Computed values

## HfNbCu (P4/nmm)
PET-OMat-S (machine-learned potential) results
unit cell volume (6 atoms): 104.2 Å³

## ditungsten boride (I4/mcm)
TM results
volume of the conventional unit cell: 146.8 Å³
number of formula units Z: 4

## NiAs-type zirconium monotelluride
rMS-RPBEl results
unit cell volume: 94.66 Å³
number of formula units Z: 2
volume per atom: 23.67 Å³

## CaCu<sub>2</sub>In (Pmma)
HSE06 results
cell volume: 158.5 Å³
number of formula units Z: 2

## MgCd (P4/mmm)
CHGNet 0.3.0 (machine-learned potential) results
unit cell volume: 43.23 Å³
number of formula units Z: 1
volume per atom: 21.62 Å³

## ZrAgAl (P-62m)
HSE06 results
unit-cell volume: 168.5 Å³
number of formula units Z: 3

## Co<sub>2</sub>FeAl (Cmcm)
EAM (force field) results
conventional cell volume (32 atoms): 389.1 Å³

## Ba<sub>7</sub>Ir<sub>6</sub>O<sub>19</sub> (C2/m)
r2SCAN results
volume of the unit cell: 929.3 Å³
number of atoms in the cell: 64
volume per atom: 14.52 Å³

## L12 NiPt<sub>3</sub>
PBEsol results
conventional cell volume (Z = 1): 55.98 Å³
volume per atom: 13.99 Å³

## TiWO5 (I4mm)
SevenNet-0+D3(BJ) (machine-learned potential) results
volume of the conventional unit cell (14 atoms): 248.2 Å³

## InBNSb (P3m1)
PBEsol results
unit cell volume (4 atoms): 68.55 Å³
volume per atom: 17.14 Å³

## Ba<sub>3</sub>NbAs<sub>3</sub>O (Pnma)
r2SCAN results
volume of the unit cell: 1030 Å³
number of formula units Z: 4
volume per atom: 32.19 Å³

## bcc barium metal
PBEsol results
conventional cell volume: 116.3 Å³
number of atoms in the cell: 2

## Li2BeSnSe4 (I-4)
rev-vdW-DF2 results
volume of the conventional unit cell (16 atoms): 369.2 Å³
volume per atom: 23.08 Å³

## Zr<sub>3</sub>W<sub>3</sub>C<sub>5</sub> (Cm)
MACE-MPA-0 (machine-learned potential) results
volume of the conventional unit cell (Z = 2): 276.0 Å³
volume per atom: 12.54 Å³

## Ce<sub>3</sub>Ga (Pm-3m)
r2SCAN results
volume of the unit cell (Z = 1): 103.8 Å³